## Hf4C2N (space group C2/m)
r2SCAN results
total moment μ_tot: 0.00 μB per formula unit

## As2O3 (space group R3m, #160)
HSE06+D3 results
net moment per formula unit: 0.00 μB

## PtNiBa2O6 (space group Pmn21, #31)
r2SCAN+U results
net magnetic moment: 0.00 μB/formula unit

## MoAl2F9 (space group P-3m1, #164)
r2SCAN+U results
magnetic moment per formula unit: 0.00 μB

## RbSi2P3 (space group C2/c, #15)
r2SCAN results
total magnetic moment: 0.00 μB per formula unit

## Zn2Pt3OsMn2 (space group P4/mmm, #123)
r2SCAN results
net magnetic moment: 0.00 μB per formula unit

## Zn9Se8Cl2 (space group Pm)
r2SCAN+rVV10 results
magnetic moment: 0.00 μB per formula unit

## YAsO3 (space group P21/c, #14)
r2SCAN+rVV10 results
magnetic moment: 0.00 μB per formula unit

## Al5Ag5La2 (space group Pmmm, #47)
r2SCAN results
net magnetic moment: 0.00 μB/formula unit

## Ba2La2NiAs4 (space group Pmmn)
r2SCAN results
remark: the magnetic order is undecided
magnetic moment per formula unit: 0.42 μB

## Ca15ScBO48Se15 (space group P1, #1)
r2SCANh results
total spin moment: 0.00 μB per formula unit

## C9H6EuN3O7 (space group P-1, #2)
r2SCAN+rVV10 results
total moment μ_tot: 6.00 μB per formula unit

## gamma-BeNa2F4 (space group Pnma, #62)
r2SCAN+rVV10 results
magnetic moment: 0.00 μB/formula unit

## NbVGa2 (space group P4/mmm)
r2SCAN results
net moment: 0.00 μB/formula unit

## PuCe2Tl3S6 (space group C2/m, #12)
r2SCAN+rVV10 results
net magnetic moment: 7.00 μB per formula unit

## WTi2CoN5 (space group P1, #1)
r2SCAN results
net magnetisation per formula unit: 0.00 μB

## IrSiP (space group Pmn21, #31)
r2SCAN results
net moment: 0.00 μB/formula unit

## Rh6Ti5Ge (space group P2/m, #10)
r2SCAN results
total magnetic moment: 0.00 μB/formula unit

## Ni2La2Ca2O7 (space group C2/m, #12)
r2SCAN+U results
total magnetic moment per formula unit: 0.00 μB

## Mn7Cr2Si2B9 (space group Cmcm, #63)
r2SCAN results
remark: the magnetic order is undecided
total spin moment: 0.38 μB/formula unit

## CrCd2O4 (space group I4/mmm, #139)
TPSS results
remark: another spin order may be lower
total spin moment: 1.98 μB per formula unit

## Fe2MnMg3 (space group Fd-3m, #227)
PBE results
remark: another spin order may be lower
magnetic moment: 0.61 μB per formula unit

## FeRh4 (space group I4/m, #87)
PBEsol results
remark: not the ground state
magnetic moment: 3.03 μB/formula unit

## L10 NiCo
LDA results
total moment μ_tot: 2.23 μB per formula unit